Calculations on monoclinic Ba2GaGeAs (P2_1/m) with r2SCAN+rVV10 yield a real relative permittivity (n² − k²) at 633 nm of 8.7 and an imaginary part of the dielectric function at 633 nm of 10.
With r2SCAN+U, we obtain for orthorhombic FeAlTiO5 (Cmc2_1) an average volume per atom of 10.8 Å3/atom.
Calculations on LiCN (Cmcm) with DFT-r2SCAN yield a modulus of rigidity of 78 GPa and a Young's modulus (Y) of 188 GPa.
With HSE06+BSE, we obtain for triclinic CdGe2O5 (P-1) a n(589 nm) with excitonic effects of 2.004.
With r2SCAN+U, we obtain for the (12-1) surface of monoclinic BaMn(PO4)F2 (P2_1/c) (terminated by O over O, BaOF, O (out of OF) and P, from the bulk band edges) a surface IP of 6.78 eV.
With r2SCAN+rVV10, we obtain for Ga4SnSb2Se (I-42m) a Ga RMS displacement per axis at 298 K of 0.113 Å, a Sn RMS displacement per axis at 298 K of 0.108 Å, a Sb RMS displacement per axis at 298 K of 0.103 Å and a Se RMS displacement per axis at 298 K of 0.099 Å.
With DFT-r2SCAN, we obtain for AuRhSnSe3 (Cmcm) a modulus of rigidity of 19.9 GPa, a Young's modulus (Y) of 54.6 GPa, a Poisson's ratio ν of 0.37, a mass per unit volume of 7.89 g/cm³, a bulk modulus (K) of 69.2 GPa and an elastic anisotropy index Aᵁ of 1.7.
With DFT-r2SCAN, we obtain for tetragonal AgCu2O4 (I4_1/a) a plasma energy of 2.04 eV, a Fermi velocity vF (rms) of 1.99 ×10⁵ m/s, a ρ·λ of 26.4 ×10⁻¹⁶ Ω m², a minimum plasma frequency of 1.61 eV, a plasma frequency along the direction where it is highest of 2.23 eV and a ρ × λ (best axis) of 22.3 ×10⁻¹⁶ Ω m².
With r2SCAN+rVV10, we obtain for triclinic ZnIn2TeSe3 (P1) a phonon cutoff frequency of 231 cm-1, a highest long-wavelength LO phonon frequency ωLO of 231 cm-1, an average phonon frequency of 133 cm-1, a θD (from mean phonon frequency) of 255 K and a zero-point energy correction of 24.7 meV/atom.
With DFT-r2SCAN, we obtain for TiNb14In (P4/mmm) a compression modulus of 165 GPa.
Calculations on Lu6IrBr10 (P-1) with DFT-HSE06 yield a calculated energy band gap of 0.48 eV.
Calculations on tetragonal Ag2CuSbTe4 (I-42m) with r2SCAN+rVV10 yield a formation energy from the elements of -0.01 eV/atom.
Calculations on trigonal KYVCl6 (P-31c) with r2SCAN+U+rVV10 yield an average vanadium spin moment with its induced spin polarisation included of 3 Bohr magnetons.
With r2SCAN with HSE06 band edges, we obtain for a vacancy on the O sublattice in monoclinic Bi2O2(SO4) (C2/c) (8f site at (0.25, 0.47, 0.62)) (remark: further charges may be stable) a transition level (0/2+) above Ev of 2.47 eV and a transition level (0/2+) below Ec of 1.57 eV.
Calculations on the (11-20) surface of hexagonal Ca2Zn2SiGe (P-6m2) (film thickness 8.4 Å) with HSEsol yield a surface EA of 3.18 eV.
Calculations on Mg substituting for Cu in tetragonal AgCuAl2S4 (I-42m) (at the chemical potential limit most favorable to the defect) with r2SCAN with HSE06 band edges (remark: further charges may be stable) yield a formation energy (charge +1, Fermi level at VBM) of -0.59 eV and a formation energy (charge -1, Fermi level at VBM) of 4.31 eV.
Calculations on Pmc21 AlGaN2(010) [wurtzite (10-10)] on Cmc21 Si2N2O(110) with r2SCAN+rVV10 with HSE06 band edges yield a VBO (AlGaN2 − Si2N2O) of 0.438 eV and a CBO (AlGaN2 − Si2N2O) of -1.82 eV.
With DFT-HSE06, we obtain for a random alloy of Zn2MoO4(Se0.2Te0.8O3) (P21) an energy gap to the conduction band edge at the zone-boundary point k = (0, 0.5, 0.5) of 4.96 eV.
Calculations on Hf5Fe4Zn (P4/mmm) with DFT-r2SCAN yield a stiffness coefficient c11 of 253 GPa, a stiffness coefficient c12 of 84.0 GPa, a stiffness coefficient c13 of 87.3 GPa, a stiffness coefficient c33 of 245 GPa, a stiffness coefficient c44 of 63.3 GPa and a stiffness coefficient c66 of 66.8 GPa.
With DFT-r2SCAN, we obtain for tetragonal LaSc2Ag (P4/mmm) a C_abs/V of a small sphere in water (400–700 nm) of 20 μm²/μm³ and a C_abs/V of a small sphere in water (700–1350 nm) of 5.2 μm²/μm³.
Calculations on orthorhombic ScRhSi (Pnma) with DFT-r2SCAN yield an absorptive part ε2 of the interband dielectric function averaged from 800 to 2500 nm of 29.
Calculations on TiSnS3Se (Pm) with HSE06+D3(BJ) yield a lowest zone-center optical phonon frequency (negative if imaginary) of -62.23 cm-1.
Calculations on tetragonal FrI2F (P4/mmm) with DFT-HSE06 yield a calculated minimum vertical gap between the valence and conduction bands of 2.26 eV, a calculated band gap with SOC of 1.91 eV and a calculated direct gap Eg,dir with spin-orbit coupling included of 1.91 eV.
With DFT-r2SCAN, we obtain for rhombohedral Cd3NpO6 (R-3) a conduction-band effective mass of 25.00 m0.